ordered K0.5Li0.5NbO3 in R3m, No. 160
functional: DFT (PBEsol)
cell volume (hexagonal axes): 378.4 Å³
number of atoms in the cell: 30

In3B2As5 in I-4m2, No. 119
functional: BLYP
unit-cell volume (Z = 2): 478.1 Å³

FeCdGe2As4 in I-4, No. 82
functional: r2SCAN meta-GGA
volume of the conventional unit cell: 380.7 Å³
number of atoms in the cell: 16

Zr3Si3C4Ge2 in P3m1, No. 156
functional: rev-vdW-DF2
unit cell volume: 190.8 Å³
number of formula units Z: 1

NaPtGa2 in Cmcm
functional: r2SCAN+rVV10
volume of the conventional unit cell: 283.2 Å³
number of atoms in the cell: 16

Zr6Co16Si7 G phase
functional: r2SCAN meta-GGA
unit cell volume (116 atoms): 1472 Å³
volume per atom: 12.69 Å³

Hf2Ti2Al3 in P6/mmm, No. 191
functional: PET-OMat-S (machine-learned potential)
volume of the unit cell (Z = 1): 124.4 Å³

YSi5 in Pm, No. 6
functional: r2SCAN meta-GGA
unit-cell volume: 1474 Å³
number of atoms in the cell: 72

VGa in P4/mmm, No. 123
functional: r2SCAN meta-GGA
unit cell volume (Z = 1): 28.72 Å³
volume per atom: 14.36 Å³

platinum monoboride in P6_3/mmc, No. 194
functional: DFT-LDA
volume of the unit cell: 42.85 Å³
number of atoms in the cell: 4

MgRh4Zn2Ge in P4/mmm
functional: DFT (PBEsol)
cell volume: 107.8 Å³
number of atoms in the cell: 8

Li5Mn2Fe5O12 in C2, No. 5
functional: PBE+U
unit cell volume: 457.9 Å³
number of atoms in the cell: 48

LaRhNiZn in R3m, No. 160
functional: TM
unit cell volume (hexagonal axes): 222.5 Å³
number of formula units Z: 3
volume per atom: 18.54 Å³

HgGa2PbBr4 in C2/m, No. 12
functional: optB88-vdW
unit cell volume: 517.4 Å³
number of atoms in the cell: 16

Ta41Sb8Se8 in P4/mmm, No. 123
functional: r2SCAN meta-GGA
conventional cell volume (57 atoms): 1194 Å³
volume per atom: 20.95 Å³

SrNb2O5 in P2/m
functional: r2SCAN meta-GGA
volume of the unit cell: 845.4 Å³
number of atoms in the cell: 64